Computed values

We ran r2SCAN+U on BaCa2CoF8 [P2/m, monoclinic] and found that its largest on-site spin moment (sphere-integrated) is 2.70 μ_B.
We ran r2SCAN on V5Al2 [C2/m, monoclinic] and found that its elastic modulus c11 is 226 GPa, its elastic modulus c12 is 105 GPa, its elastic modulus c13 is 83.0 GPa, its elastic modulus c22 is 175 GPa, its elastic modulus c23 is 102 GPa and its elastic modulus c33 is 214 GPa.
We ran r2SCAN on ScTi2NiIr2Al3 [Amm2, orthorhombic] and found that its unscreened Drude plasma energy is 2.33 eV, its lowest bare plasma energy over all polarisations is 1.71 eV, its lowest volume plasmon energy Ep is 16.24 eV, its fraction of incident sunlight absorbed by an opaque specimen is 43 %, its VLT (10 nm film) is 20 % and its spectral width of the indefinite-permittivity range is 0.00 eV.
In the lab, unstrained BeO (bromellite (wurtzite type), P63mc) shows a refractive index of 1.719 (at 589 nm). In the lab, unstrained BeO (wurtzite, P63mc) shows an exciton binding energy of 175 meV. We ran HSE06+BSE on BeO [P42/mnm] (+2% biaxial strain in the (100) plane) and found that its binding energy of the first direct exciton is 0.673 eV, its excitation energy of the lowest-lying bright excitonic state is 8.219 eV, its photon energy at which the absorption coefficient reaches 10 μm⁻¹ is 8.062 eV, its reflectance R at λ = 589 nm is 7.548 %, its n(589 nm) is 1.758 and its n(193 nm) is 1.972.
We ran r2SCAN on Ti5AgZn4 [P4/mmm, tetragonal] and found that its density of electronic states at εF is 0.52 per eV per atom.
We ran PBEsol on RbLiS [P4/nmm, tetragonal] and found that its direction-averaged hole mass mh (harmonic mean) is 1.047 m₀, its arithmetic mean of the Voigt and Reuss shear moduli is 16.78 GPa, its E_VRH is 41.75 GPa, its second-order elastic constant C11 is 54.30 GPa and its second-order elastic constant C12 is 13.20 GPa.
We ran HSE06 on Ti2GeSi [P21/m] and found that its calculated energy band gap is 0.00 eV.
When GdMoO4 [I41/amd, tetragonal] is calculated with r2SCAN+U, the average QTAIM charge of Gd is 2.25 e, the average QTAIM charge of Mo is 2.49 e and the average QTAIM charge of O is -1.19 e.
We ran r2SCAN with spin–orbit coupling on negative charge carriers (e⁻) in Li4SrN2 [I41/amd, tetragonal] and found that its thermopower at 900 K for a doping level of 1e+18 cm⁻³ is -494 μV K⁻¹, its thermopower at 900 K for a doping level of 1e+19 cm⁻³ is -300 μV K⁻¹ and its thermopower at 900 K for a doping level of 1e+20 cm⁻³ is -138 μV K⁻¹.
When Ag3Cd2PuO6 [C2/m] is calculated with r2SCAN, the net magnetic moment μ is 0.00 Bohr magnetons per atom.
We ran r2SCAN on Ba4AuZn2 [Cmcm, orthorhombic] and found that its plasma frequency is 1.88 eV, its √⟨v_F²⟩ is 2.55 ×10⁵ m/s, its product of resistivity and mean free path is 40.7 ×10⁻¹⁶ Ω m², its ωp,min is 1.21 eV, its plasma frequency along the direction where it is highest is 2.23 eV and its resistivity scaling figure of merit ρλ for the best axis is 32.3 ×10⁻¹⁶ Ω m².
We ran r2SCAN+U on Li3MnRhO6 [C2, monoclinic] and found that its saturation magnetic polarisation Js is 0.11 T.
When C16H40As2N2Se6 [P-1, triclinic] is calculated with r2SCAN with spin–orbit coupling, the r2SCAN Eg w/ SOC is 2.39 eV.
When Ba2Cu2SeSF2 [P4mm] is calculated with r2SCAN (remark: signs depend on the cell's orientation), the ionic contribution to the electro-optic coefficient r51 is 0.94 pm/V, the ionic contribution to the electro-optic coefficient r13 is -0.43 pm/V and the ionic contribution to the electro-optic coefficient r33 is 0.28 pm/V.
When ZrSnSe3S [Pmn21, orthorhombic] is calculated with r2SCAN+rVV10 shifted to the HSE06 gap, the n (E ∥ a, λ = 589 nm) is 4.48, the refractive index along the b axis at 589 nm is 3.64 and the nc(589 nm) is 3.03.
When MgCoGe [P4/nmm, tetragonal] is calculated with r2SCAN, the density is 5.69 g/cm3, the energy above the lowest-energy combination of other phases is -1 meV atom⁻¹, the atomisation energy per atom is 3.65 eV atom⁻¹ and the density of states at the Fermi level is 0.41 per eV per atom.
We ran r2SCAN on PuOs2 [Fd-3m, cubic] and found that its net magnetic moment μ is 1.34 Bohr magnetons per atom.
We ran r2SCAN on Zr5Ir [C2/m, monoclinic] and found that its lightness in the CIE L*a*b* color space is 81, its CIELAB a* is 0.00, its CIELAB b* is 3 and its CIE 1976 a,b chroma is 3.
When BiSb3O9 [P21/m] is calculated with r2SCAN, the number of 6s electrons per bismuth atom in filled states is 1.9, the bismuth 6s band centre (filled states only, valence band top at zero) is -8.18 eV, the number of 6p electrons per bismuth atom in filled states is 1.2, the bismuth 6p band centre (filled states only, valence band top at zero) is -4.12 eV, the number of 5s electrons per antimony atom in filled states is 0.7 and the antimony 5s band centre (filled states only, valence band top at zero) is -8.56 eV.
We ran r2SCAN with spin–orbit coupling on Fr2Mn3S4 [Ibam, orthorhombic] and found that its magnetocrystalline anisotropy K is 0.22 MJ/m³ and its magnetocrystalline energy is 0.11 meV per magnetic atom.
When As substituting for In in CdIn2O4 [I41/amd] (1 in 8) is calculated with r2SCAN, the a-axis length is 6.504 Å, the cell length c is 9.189 Å, the average distance from the impurity site to the 6 nearest atoms is 2.155 Å and the change in cell volume per atom is -0.170 %.
We ran AM05 on LaPdZnGe2 [I-4m2, tetragonal] and found that its formation energy is -0.76 eV atom⁻¹.
When Rb3V2Cl9 [P63/mmc, hexagonal] is calculated with r2SCAN with spin–orbit coupling, the net spin magnetization is 0.13 T.
When LiPrW2O8 (lithium praseodymium tungstate) [P-1, triclinic] is calculated with r2SCAN, the rigidity modulus is 41 GPa and the modulus of elasticity is 105 GPa.